Simulation summary

When TaSi3CGe3 in R3m is calculated with HSE12s+SOC, the unit cell volume (hexagonal axes, Z = 3) is 453.4 Å³ and the volume per atom is 18.89 Å³. When In2GaAlS6 in R3 is calculated with MACE-MPA-0 (machine-learned potential), the unit cell volume (hexagonal axes, 30 atoms) is 611.3 Å³. We ran DFT (PBE) on hexagonal-diamond Ge in P6$_3$/mmc, No. 194 and found that its unit cell volume is 95.82 Å³, its number of atoms in the cell is 4 and its volume per atom is 23.96 Å³. We ran MS2 on B2 MnPd (remark: not the ground state) and found that its unit cell volume is 29.61 Å³, its number of formula units Z is 1 and its volume per atom is 14.80 Å³. When Ba35GdGe16O4 in Pm is calculated with r2SCAN meta-GGA, the unit cell volume is 2013 Å³, the number of atoms in the cell is 56 and the volume per atom is 35.94 Å³. When Al$_8$CoCu$_2$ in C2/m, No. 12 is calculated with r2SCAN meta-GGA, the unit cell volume (22 atoms) is 324.5 Å³ and the volume per atom is 14.75 Å³. We ran PET-OMAD-S (machine-learned potential) on Ge$_2$O$_6$TaY in Fm$\bar{3}$m, No. 225 and found that its unit cell volume (Z = 4) is 559.5 Å³. When TaAlCu4 in F-43m is calculated with SevenNet-l3i5 (machine-learned potential), the unit cell volume (24 atoms) is 319.0 Å³. When Ag$_3$Cu$_3$Sn$_2$ in R3m, No. 160 is calculated with PET-OMat-S (machine-learned potential), the unit cell volume (hexagonal axes, 24 atoms) is 413.4 Å³. When NbRu in Cmmm is calculated with PET-OMAD-S (machine-learned potential), the unit cell volume is 123.6 Å³ and the number of atoms in the cell is 8. When LiCuTeBr6 in R3 is calculated with r2SCAN+D4, the unit cell volume (hexagonal axes, 27 atoms) is 767.1 Å³ and the volume per atom is 28.41 Å³. We ran MACE-MPA-0 (machine-learned potential) on Ir$_3$Mo$_4$Ni$_3$ in P3m1, No. 156 and found that its unit cell volume is 140.7 Å³ and its number of formula units Z is 1. We ran MACE-MPA-0+D3(BJ) (machine-learned potential) on Cl$_7$InSe in P1, No. 1 and found that its unit cell volume is 544.0 Å³ and its number of formula units Z is 2. We ran MACE-MPA-0 (machine-learned potential) on PbSe$_4$Zn$_3$ in Pm$\bar{3}$m, No. 221 and found that its unit cell volume is 177.8 Å³ and its number of formula units Z is 1. We ran MS0 on NiSb$_2$U in P4/nmm, No. 129 (remark: not the ground state) and found that its unit cell volume is 166.5 Å³ and its number of atoms in the cell is 8. We ran DFT-LDA on Ag$_4$HfNbSc$_2$ in Pmm2, No. 25 and found that its unit cell volume (Z = 1) is 140.5 Å³ and its volume per atom is 17.57 Å³.